DFT (r2SCAN) run on calcium tungsten oxide CaWO₄ in P2/c, monoclinic finished: cell volume V (12 atoms) = 154.3 Å³